First-principles data

Co1 Nd2 O6 Pt1 in #14
functional: r2SCAN+U
remark: without scattering by spins
a-axis lattice thermal conductivity κ_lat at 300 K (r2SCAN+U, phonon BTE): 5.52 W/m-K
lattice thermal conductivity along the b axis at 300 K (BTE, r2SCAN+U): 5.09 W/m-K
phonon thermal conductivity in the c direction at 300 K from the BTE with r2SCAN+U force constants: 6.24 W/m-K
maximum directional κL at 300 K from the r2SCAN+U phonon Boltzmann transport equation: 6.24 W/m-K
average lattice thermal conductivity of the isotopically pure crystal at 300 K (BTE, r2SCAN+U): 5.57 W/m-K